Calculated properties

## IrSbTe in P2_13, Te vacancy (VTe)
r²SCAN with HSE06 band edges results
remark: further charges may be stable
zero-phonon line energy E_ZPL for capture of an electron by the defect with charge +1: 0.71 eV
structural relaxation energy after a defect of charge +1 captures an electron: 0.13 eV
⟨ħω⟩ (e⁻ capture, initial q = +1): 11 meV
HR factor S, lower limit (e⁻ capture, charge state +1): 12.1
classical nonradiative multiphonon (NMP) barrier for electron capture in charge state +1: 0.67 eV
emission peak energy for radiative electron capture in charge state +1: 0.59 eV

## baddeleyite (zirconium dioxide), P substitutional on Zr (PZr)
r²SCAN with HSE06 band edges results
zero-phonon line (ZPL) for hole capture at q = -1: 2.79 eV
average vibrational quantum for hole capture by a center of charge -1: 74 meV

## BaPd2S4 (barium palladium sulfide) in P2_1/m, H interstitial (H_i)
r²SCAN with HSE06 band edges results
remark: further charges may be stable
zero-phonon line (ZPL) for hole capture at q = -1: 1.25 eV
reorganization energy for hole capture by the q = -1 defect: 0.29 eV
average vibrational quantum for hole capture by a center of charge -1: 24 meV
Huang–Rhys factor S (lower bound, hole capture, q = -1): 11.8
classical energy barrier for hole capture by multiphonon emission at charge -1: 0.80 eV
luminescence band maximum for radiative capture of a hole by the defect with charge -1: 0.96 eV

## La3ZnGaSe7 (lanthanum zinc gallium selenide) in P6_3, La vacancy (VLa)
r²SCAN+rVV10 with HSE06 band edges results
zero-phonon line energy E_ZPL for capture of an electron by the defect with charge +1: 1.44 eV
structural relaxation energy after a defect of charge +1 captures an electron: 0.92 eV
⟨ħω⟩ (e⁻ capture, initial q = +1): 14 meV
HR factor S, lower limit (e⁻ capture, charge state +1): 64.1
classical nonradiative multiphonon (NMP) barrier for electron capture in charge state +1: 0.07 eV

## Zn3TeSe2 in Cc, Te-on-Zn antisite (TeZn), at (0.03, 0.41, 0.02), Wyckoff 4a
r²SCAN+rVV10 with HSE06 band edges results
zero-phonon line energy E_ZPL for capture of an electron by the defect with charge +1: 1.33 eV
structural relaxation energy after a defect of charge +1 captures an electron: 0.39 eV
⟨ħω⟩ (e⁻ capture, initial q = +1): 18 meV
classical nonradiative multiphonon (NMP) barrier for electron capture in charge state +1: 0.56 eV
emission peak energy for radiative electron capture in charge state +1: 0.94 eV
photoluminescence linewidth at 300 K for recombination of a conduction-band electron with the defect in charge state +1: 0.34 eV

## TlPt2Se3 in P-3m1, Pt vacancy, site 3e at 0.5 0 0
r²SCAN with HSE06 band edges results
remark: further charges may be stable
zero-phonon line energy E_ZPL for capture of an electron by the defect with charge 0: 0.77 eV
structural relaxation energy after a defect of charge 0 captures an electron: 0.48 eV
⟨ħω⟩ (e⁻ capture, initial q = 0): 15 meV
classical nonradiative multiphonon (NMP) barrier for electron capture in charge state 0: 0.05 eV

## rhombohedral YOF in R-3m, C on O's site
r²SCAN with HSE06 band edges results
remark: further charges may be stable
zero-phonon line energy E_ZPL for capture of an electron by the defect with charge +2: 3.39 eV
structural relaxation energy after a defect of charge +2 captures an electron: 1.35 eV
⟨ħω⟩ (e⁻ capture, initial q = +2): 67 meV
classical nonradiative multiphonon (NMP) barrier for electron capture in charge state +2: 0.76 eV
emission peak energy for radiative electron capture in charge state +2: 2.03 eV
photoluminescence linewidth at 300 K for recombination of a conduction-band electron with the defect in charge state +2: 0.77 eV

## BaHgSe2 (barium mercury selenide) in Pmc2_1, Hg-on-Ba antisite (HgBa), at (0, 0.39, 0.32), Wyckoff 2a
r²SCAN+rVV10 with HSE06 band edges results
zero-phonon line energy E_ZPL for capture of an electron by the defect with charge +2: 1.07 eV
classical nonradiative multiphonon (NMP) barrier for electron capture in charge state +2: 0.00 eV

## RbAuBr4 in P21/c, O on Br's site, site 4e at 0.46 0.7 0.33
r²SCAN+rVV10 with HSE06 band edges results
zero-phonon line (ZPL) for hole capture at q = -1: 1.79 eV
reorganization energy for hole capture by the q = -1 defect: 0.50 eV
average vibrational quantum for hole capture by a center of charge -1: 13 meV
Huang–Rhys factor S (lower bound, hole capture, q = -1): 38.8
classical energy barrier for hole capture by multiphonon emission at charge -1: 0.83 eV
luminescence band maximum for radiative capture of a hole by the defect with charge -1: 1.29 eV

## Pt2SnS6 (platinum tin sulfide) in C2/m, N substitutional on S (NS), Wyckoff site 4i, x = 0.33, y = 0, z = 0.9
r²SCAN+rVV10 with HSE06 band edges results
zero-phonon line (ZPL) for hole capture at q = -1: 1.05 eV
reorganization energy for hole capture by the q = -1 defect: 0.34 eV
average vibrational quantum for hole capture by a center of charge -1: 29 meV
Huang–Rhys factor S (lower bound, hole capture, q = -1): 12.0
classical energy barrier for hole capture by multiphonon emission at charge -1: 0.36 eV
luminescence band maximum for radiative capture of a hole by the defect with charge -1: 0.71 eV

## Mg6ZrO8 (magnesium zirconium oxide) in Fm-3m, O vacancy (VO), 24e (0.24, 0, 0)
r²SCAN with HSE06 band edges results
remark: The perfect crystal gains by a distortion that a defect or a carrier set off in another calculation, so it is probably unstable at 0 K, and these numbers are for the undistorted form
zero-phonon line energy E_ZPL for capture of an electron by the defect with charge +2: 3.31 eV
structural relaxation energy after a defect of charge +2 captures an electron: 1.31 eV
⟨ħω⟩ (e⁻ capture, initial q = +2): 61 meV
HR factor S, lower limit (e⁻ capture, charge state +2): 21.3
classical nonradiative multiphonon (NMP) barrier for electron capture in charge state +2: 0.77 eV
emission peak energy for radiative electron capture in charge state +2: 2.01 eV

## Ruddlesden-Popper strontium orthostannate in I4/mmm, Sn self-interstitial (Sn_i)
r²SCAN with HSE06 band edges results
remark: further charges may be stable
zero-phonon line energy E_ZPL for capture of an electron by the defect with charge +4: 2.35 eV
structural relaxation energy after a defect of charge +4 captures an electron: 1.54 eV
⟨ħω⟩ (e⁻ capture, initial q = +4): 30 meV
HR factor S, lower limit (e⁻ capture, charge state +4): 51.6
emission peak energy for radiative electron capture in charge state +4: 0.81 eV